Within r2SCAN, Mn2VHf in Fm-3m is found to have a V/N of 15.6 A^3/atom.
A random solid solution of V1.75Mn0.25O5 in Pmmn was studied in r²SCAN+rVV10, where its V/N equals 12.3 A^3/atom.